1. rhombohedral Ta₅Al₂C₃ (R-3m): PET-OMat-S (machine-learned potential) polycrystalline shear modulus in the Voigt-Reuss-Hill approximation 124.5 GPa, Young's modulus E in the Hill approximation 310.7 GPa, stiffness matrix element C11 354.9 GPa, stiffness matrix element C12 111.9 GPa, stiffness matrix element C13 144.9 GPa, stiffness matrix element C33 329.2 GPa
2. orthorhombic Ga₂TaPO₈ (Cmmm), at 6 GPa: PBEsol polycrystalline shear modulus in the Voigt-Reuss-Hill approximation 118.9 GPa, Young's modulus E in the Hill approximation 308.4 GPa, polycrystalline Poisson's ratio ν (Hill average) 0.297, longitudinal acoustic velocity (polycrystalline average) 7.675 km/s, aggregate shear-wave velocity VS 4.121 km/s
3. tetragonal AgCd₂AlTe₄ (I-42m): r2SCAN polycrystalline shear modulus in the Voigt-Reuss-Hill approximation 15.63 GPa, Young's modulus E in the Hill approximation 41.90 GPa, stiffness matrix element C11 57.16 GPa, stiffness matrix element C12 36.39 GPa, stiffness matrix element C13 37.54 GPa
4. orthorhombic Pb₃CdSeTe₃ (Amm2): PET-OMat-S (machine-learned potential) polycrystalline shear modulus in the Voigt-Reuss-Hill approximation 16.15 GPa, Young's modulus E in the Hill approximation 41.99 GPa, polycrystalline Poisson's ratio ν (Hill average) 0.300, longitudinal acoustic velocity (polycrystalline average) 2.735 km/s, aggregate shear-wave velocity VS 1.463 km/s, ΘD (elastic) 151.8 K
5. AgNa2LaI6 (R3): SevenNet-l3i5+D3(BJ) (machine-learned potential) polycrystalline shear modulus in the Voigt-Reuss-Hill approximation 4.10 GPa, Young's modulus E in the Hill approximation 11.56 GPa, stiffness matrix element C11 25.64 GPa, stiffness matrix element C12 17.43 GPa, stiffness matrix element C13 19.47 GPa, stiffness matrix element C33 31.28 GPa
6. Sr2NF (R-3m): LDA polycrystalline shear modulus in the Voigt-Reuss-Hill approximation 41.51 GPa, Young's modulus E in the Hill approximation 103.9 GPa, stiffness matrix element C11 143.4 GPa, stiffness matrix element C12 41.81 GPa, stiffness matrix element C13 42.26 GPa
7. tetragonal ordered AgGa₀.₅Al₀.₅O₂ (I-4): SevenNet-0 (machine-learned potential) (remark: doubtful: the cell is unstable against strain in DFT) polycrystalline shear modulus in the Voigt-Reuss-Hill approximation 19.47 GPa, Young's modulus E in the Hill approximation 55.02 GPa, stiffness matrix element C11 140.9 GPa, stiffness matrix element C12 106.3 GPa, stiffness matrix element C13 92.34 GPa, stiffness matrix element C33 108.8 GPa
8. trigonal Y₂Pt₃PdAl₂ (P3m1): PET-OMAD-S (machine-learned potential) polycrystalline shear modulus in the Voigt-Reuss-Hill approximation 46.07 GPa, Young's modulus E in the Hill approximation 123.2 GPa, stiffness matrix element C11 197.0 GPa, stiffness matrix element C12 113.3 GPa, stiffness matrix element C13 86.28 GPa, stiffness matrix element C33 173.6 GPa
9. orthorhombic IrGaGe₂ (Cmcm): MACE-MPA-0 (machine-learned potential) polycrystalline shear modulus in the Voigt-Reuss-Hill approximation 47.83 GPa, Young's modulus E in the Hill approximation 127.3 GPa, polycrystalline Poisson's ratio ν (Hill average) 0.330, longitudinal acoustic velocity (polycrystalline average) 4.328 km/s, aggregate shear-wave velocity VS 2.178 km/s, ΘD (elastic) 284.1 K
10. TaNi2Si2 (I4/mmm): PET-OMat-S (machine-learned potential) polycrystalline shear modulus in the Voigt-Reuss-Hill approximation 68.35 GPa, Young's modulus E in the Hill approximation 183.9 GPa, stiffness matrix element C11 248.8 GPa, stiffness matrix element C12 171.0 GPa, stiffness matrix element C13 168.7 GPa, stiffness matrix element C33 272.5 GPa
11. tetragonal ScZrIn (I4mm): MACE-MPA-0 (machine-learned potential) (remark: doubtful: it relaxed to a cell whose proportions differ from the given one's by over 8%) polycrystalline shear modulus in the Voigt-Reuss-Hill approximation 39.73 GPa, Young's modulus E in the Hill approximation 102.0 GPa, stiffness matrix element C11 138.6 GPa, stiffness matrix element C12 25.17 GPa, stiffness matrix element C13 69.99 GPa, stiffness matrix element C33 97.76 GPa
12. cubic KCaCoH₆ (F-43m): PET-OMat-S+D3(BJ) (machine-learned potential) polycrystalline shear modulus in the Voigt-Reuss-Hill approximation 21.15 GPa, Young's modulus E in the Hill approximation 54.02 GPa, stiffness matrix element C11 72.68 GPa, stiffness matrix element C12 24.31 GPa, stiffness matrix element C44 19.34 GPa, polycrystalline Poisson's ratio ν (Hill average) 0.277
13. monoclinic ordered PbSe₀.₂Te₀.₈ (C2/m): GFN1-xTB (tight binding) polycrystalline shear modulus in the Voigt-Reuss-Hill approximation 49.31 GPa, Young's modulus E in the Hill approximation 126.2 GPa, polycrystalline Poisson's ratio ν (Hill average) 0.279, longitudinal acoustic velocity (polycrystalline average) 4.170 km/s, aggregate shear-wave velocity VS 2.308 km/s, ΘD (elastic) 248.7 K
14. Rh5CoAl6 (Cmmm): SevenNet-l3i5 (machine-learned potential) polycrystalline shear modulus in the Voigt-Reuss-Hill approximation 56.43 GPa, Young's modulus E in the Hill approximation 154.8 GPa, polycrystalline Poisson's ratio ν (Hill average) 0.371, longitudinal acoustic velocity (polycrystalline average) 6.003 km/s, aggregate shear-wave velocity VS 2.716 km/s, ΘD (elastic) 384.8 K
15. tetragonal Mn₃Ag₄In (I4/mmm): MACE-MPA-0 (machine-learned potential) (remark: not the ground state) polycrystalline shear modulus in the Voigt-Reuss-Hill approximation 17.49 GPa, Young's modulus E in the Hill approximation 48.74 GPa, stiffness matrix element C11 110.2 GPa, stiffness matrix element C12 45.41 GPa, stiffness matrix element C13 81.59 GPa, stiffness matrix element C33 87.70 GPa
16. orthorhombic RbHg₂GaTe₄ (I222), on the lattice of RbHg2InTe4: r2SCAN polycrystalline shear modulus in the Voigt-Reuss-Hill approximation 7.29 GPa, Young's modulus E in the Hill approximation 17.85 GPa, polycrystalline Poisson's ratio ν (Hill average) 0.224, longitudinal acoustic velocity (polycrystalline average) 1.918 km/s, aggregate shear-wave velocity VS 1.145 km/s
17. tetragonal Hf₂VIn (P4/mmm): PET-OMat-S (machine-learned potential) polycrystalline shear modulus in the Voigt-Reuss-Hill approximation 44.47 GPa, Young's modulus E in the Hill approximation 116.8 GPa, stiffness matrix element C11 139.8 GPa, stiffness matrix element C12 97.41 GPa, stiffness matrix element C13 86.45 GPa, stiffness matrix element C33 125.0 GPa
18. monoclinic LaYTl₂Te₂S₂ (P2/m): PET-MAD-S 1.6 (machine-learned potential) polycrystalline shear modulus in the Voigt-Reuss-Hill approximation 19.32 GPa, Young's modulus E in the Hill approximation 48.24 GPa, largest normal-mode wavenumber at the simulation cell's Brillouin-zone center 227.2 cm^-1, polycrystalline Poisson's ratio ν (Hill average) 0.249, longitudinal acoustic velocity (polycrystalline average) 3.103 km/s, aggregate shear-wave velocity VS 1.794 km/s
19. TaRhPtZn (I-4m2): PET-OMat-S (machine-learned potential) polycrystalline shear modulus in the Voigt-Reuss-Hill approximation 77.24 GPa, Young's modulus E in the Hill approximation 207.0 GPa, stiffness matrix element C11 260.2 GPa, stiffness matrix element C12 197.8 GPa, stiffness matrix element C13 169.1 GPa, stiffness matrix element C33 355.4 GPa
20. cubic ordered LaSb₀.₇₅As₀.₂₅ (Pm-3m): LDA polycrystalline shear modulus in the Voigt-Reuss-Hill approximation 34.99 GPa, Young's modulus E in the Hill approximation 88.80 GPa, largest normal-mode wavenumber at the simulation cell's Brillouin-zone center 153.1 cm^-1, ΔH_mix relative to LaSb (Fm-3m) and LaAs (Fm-3m) 33.03 meV/atom, polycrystalline Poisson's ratio ν (Hill average) 0.269, longitudinal acoustic velocity (polycrystalline average) 4.115 km/s
21. ScAgTiS4 (Imma): PBEsol polycrystalline shear modulus in the Voigt-Reuss-Hill approximation 24.84 GPa, Young's modulus E in the Hill approximation 67.80 GPa, polycrystalline Poisson's ratio ν (Hill average) 0.365, longitudinal acoustic velocity (polycrystalline average) 5.457 km/s, aggregate shear-wave velocity VS 2.516 km/s, ΘD (elastic) 311.5 K
22. tetragonal Sc₂Ge (P4/nmm): PET-MAD-S 1.6 (machine-learned potential) polycrystalline shear modulus in the Voigt-Reuss-Hill approximation 49.37 GPa, Young's modulus E in the Hill approximation 121.0 GPa, stiffness matrix element C11 110.3 GPa, stiffness matrix element C12 47.57 GPa, stiffness matrix element C13 46.57 GPa, stiffness matrix element C33 172.1 GPa
23. monoclinic SrGeP₂O₈ (C2/m): r2SCAN polycrystalline shear modulus in the Voigt-Reuss-Hill approximation 61.09 GPa, Young's modulus E in the Hill approximation 148.9 GPa, polycrystalline Poisson's ratio ν (Hill average) 0.219, longitudinal acoustic velocity (polycrystalline average) 6.538 km/s, aggregate shear-wave velocity VS 3.923 km/s
24. Cd5Zn2Se7 (R3m): SevenNet-0 (machine-learned potential) polycrystalline shear modulus in the Voigt-Reuss-Hill approximation 14.60 GPa, Young's modulus E in the Hill approximation 39.67 GPa, stiffness matrix element C11 69.15 GPa, stiffness matrix element C12 35.94 GPa, stiffness matrix element C13 33.25 GPa, stiffness matrix element C33 77.82 GPa
25. Ba2AlTaO6 (Fm-3m): MACE-MPA-0+D3(BJ) (machine-learned potential) polycrystalline shear modulus in the Voigt-Reuss-Hill approximation 101.2 GPa, Young's modulus E in the Hill approximation 253.2 GPa, polycrystalline Poisson's ratio ν (Hill average) 0.251, longitudinal acoustic velocity (polycrystalline average) 6.367 km/s, aggregate shear-wave velocity VS 3.670 km/s, ΘD (elastic) 518.8 K
26. orthorhombic ordered Zr₂PtPdAl₀.₅Ga₁.₅ (Imm2): PET-OMAD-S (machine-learned potential) polycrystalline shear modulus in the Voigt-Reuss-Hill approximation 44.67 GPa, Young's modulus E in the Hill approximation 120.3 GPa, largest normal-mode wavenumber at the simulation cell's Brillouin-zone center 338.1 cm^-1, ΔH_mix relative to Zr₂PtPdGa₂ (P-6m2) and Zr₂PtPdAl₂ (P-6m2) -5.102 meV/atom, polycrystalline Poisson's ratio ν (Hill average) 0.346, longitudinal acoustic velocity (polycrystalline average) 4.373 km/s
27. rhombohedral Y₆NbO₁₂ (R-3): MACE-MPA-0 (machine-learned potential) polycrystalline shear modulus in the Voigt-Reuss-Hill approximation 63.42 GPa, Young's modulus E in the Hill approximation 165.7 GPa, stiffness matrix element C11 226.0 GPa, stiffness matrix element C12 107.2 GPa, stiffness matrix element C13 90.87 GPa, stiffness matrix element C33 251.9 GPa
28. Mn3Pd11 (C2/m): SevenNet-l3i5 (machine-learned potential) polycrystalline shear modulus in the Voigt-Reuss-Hill approximation 55.74 GPa, Young's modulus E in the Hill approximation 144.1 GPa, polycrystalline Poisson's ratio ν (Hill average) 0.293, longitudinal acoustic velocity (polycrystalline average) 4.238 km/s, aggregate shear-wave velocity VS 2.294 km/s, ΘD (elastic) 309.4 K
29. tetragonal PdNi₃Si₂ (P4mm): MACE-MPA-0 (machine-learned potential) polycrystalline shear modulus in the Voigt-Reuss-Hill approximation 46.26 GPa, Young's modulus E in the Hill approximation 127.8 GPa, stiffness matrix element C11 200.1 GPa, stiffness matrix element C12 179.3 GPa, stiffness matrix element C13 135.2 GPa, stiffness matrix element C33 327.9 GPa
30. tetragonal KAlS₂ (I-4m2): PET-MAD-S 1.6 (machine-learned potential) polycrystalline shear modulus in the Voigt-Reuss-Hill approximation 25.01 GPa, Young's modulus E in the Hill approximation 62.91 GPa, stiffness matrix element C11 114.0 GPa, stiffness matrix element C12 1.47 GPa, stiffness matrix element C13 21.53 GPa, stiffness matrix element C33 74.49 GPa
31. La2OsIrSi4 (Amm2): SevenNet-0 (machine-learned potential) polycrystalline shear modulus in the Voigt-Reuss-Hill approximation 37.78 GPa, Young's modulus E in the Hill approximation 102.1 GPa, polycrystalline Poisson's ratio ν (Hill average) 0.351, longitudinal acoustic velocity (polycrystalline average) 4.434 km/s, aggregate shear-wave velocity VS 2.124 km/s, ΘD (elastic) 265.8 K
32. tetragonal NbCrW (P-4m2): PET-OMat-S (machine-learned potential) polycrystalline shear modulus in the Voigt-Reuss-Hill approximation 66.39 GPa, Young's modulus E in the Hill approximation 181.4 GPa, stiffness matrix element C11 325.8 GPa, stiffness matrix element C12 170.5 GPa, stiffness matrix element C13 184.8 GPa, stiffness matrix element C33 302.4 GPa